Crystal; Space group; Functional; Result
Mo₃OsBe₈; P3m1; DFT (r2SCAN); "plasma energy ħω_p 4.08 eV; rms electron group velocity at E_F 5.06 ×10⁵ m/s; resistivity–mean free path product (ρλ) 15.8 ×10⁻¹⁶ Ω m²; minimum plasma frequency 3.84 eV; ħω_p (max) 4.51 eV; ρλ product along the best axis 13.4 ×10⁻¹⁶ Ω m²"
TiS; Pnma; DFT (r2SCAN); "plasma energy ħω_p 2.26 eV; rms electron group velocity at E_F 2.64 ×10⁵ m/s; resistivity–mean free path product (ρλ) 28.5 ×10⁻¹⁶ Ω m²; minimum plasma frequency 1.81 eV; ħω_p (max) 2.54 eV; ρλ product along the best axis 24.0 ×10⁻¹⁶ Ω m²"
Ta₂CoAu; P4mm; DFT (r2SCAN); "plasma energy ħω_p 2.97 eV; rms electron group velocity at E_F 3.81 ×10⁵ m/s; resistivity–mean free path product (ρλ) 22.0 ×10⁻¹⁶ Ω m²; minimum plasma frequency 1.71 eV; ħω_p (max) 3.43 eV; ρλ product along the best axis 16.8 ×10⁻¹⁶ Ω m²"
Sc6GeAs3P2; C2/m; DFT (r2SCAN); "plasma energy ħω_p 2.86 eV; rms electron group velocity at E_F 5.53 ×10⁵ m/s; resistivity–mean free path product (ρλ) 35.4 ×10⁻¹⁶ Ω m²; minimum plasma frequency 2.54 eV; ħω_p (max) 3.25 eV; ρλ product along the best axis 26.5 ×10⁻¹⁶ Ω m²"
K2PuPd3H12; R-3m; DFT (r2SCAN); "plasma energy ħω_p 3.44 eV; rms electron group velocity at E_F 5.37 ×10⁵ m/s; resistivity–mean free path product (ρλ) 26.0 ×10⁻¹⁶ Ω m²; minimum plasma frequency 0.57 eV; ħω_p (max) 4.20 eV; ρλ product along the best axis 17.6 ×10⁻¹⁶ Ω m²"
YPt3Al2; P63/mmc; DFT (r2SCAN); "plasma energy ħω_p 4.95 eV; rms electron group velocity at E_F 7.62 ×10⁵ m/s; resistivity–mean free path product (ρλ) 16.0 ×10⁻¹⁶ Ω m²; minimum plasma frequency 4.33 eV; ħω_p (max) 5.22 eV; ρλ product along the best axis 14.7 ×10⁻¹⁶ Ω m²"
KLiSn; I4/mmm; DFT (r2SCAN); "plasma energy ħω_p 2.97 eV; rms electron group velocity at E_F 7.02 ×10⁵ m/s; resistivity–mean free path product (ρλ) 39.4 ×10⁻¹⁶ Ω m²; minimum plasma frequency 0.40 eV; ħω_p (max) 3.62 eV; ρλ product along the best axis 26.4 ×10⁻¹⁶ Ω m²"
V₂FePt₃; Cmmm; DFT (r2SCAN); "plasma energy ħω_p 3.49 eV; rms electron group velocity at E_F 3.35 ×10⁵ m/s; resistivity–mean free path product (ρλ) 14.7 ×10⁻¹⁶ Ω m²; minimum plasma frequency 2.20 eV; ħω_p (max) 4.38 eV; ρλ product along the best axis 9.31 ×10⁻¹⁶ Ω m²"
Ta₆PtAl; Pm3̄; DFT (r2SCAN); "plasma energy ħω_p 3.47 eV; rms electron group velocity at E_F 2.83 ×10⁵ m/s; resistivity–mean free path product (ρλ) 13.6 ×10⁻¹⁶ Ω m²"
Sr3Ac2N4; C2/m; DFT (r2SCAN); "plasma energy ħω_p 0.89 eV; rms electron group velocity at E_F 1.97 ×10⁵ m/s; resistivity–mean free path product (ρλ) 146 ×10⁻¹⁶ Ω m²; minimum plasma frequency 0.57 eV; ħω_p (max) 1.18 eV; ρλ product along the best axis 84.7 ×10⁻¹⁶ Ω m²"
HfNbMn4; P-3m1; DFT (r2SCAN); "plasma energy ħω_p 1.63 eV; rms electron group velocity at E_F 1.49 ×10⁵ m/s; resistivity–mean free path product (ρλ) 31.3 ×10⁻¹⁶ Ω m²; minimum plasma frequency 1.47 eV; ħω_p (max) 1.92 eV; ρλ product along the best axis 23.2 ×10⁻¹⁶ Ω m²"
Rh₃IrIn₄; P4/mmm; DFT (r2SCAN); "plasma energy ħω_p 5.29 eV; rms electron group velocity at E_F 8.06 ×10⁵ m/s; resistivity–mean free path product (ρλ) 15.2 ×10⁻¹⁶ Ω m²; minimum plasma frequency 4.74 eV; ħω_p (max) 6.24 eV; ρλ product along the best axis 9.93 ×10⁻¹⁶ Ω m²"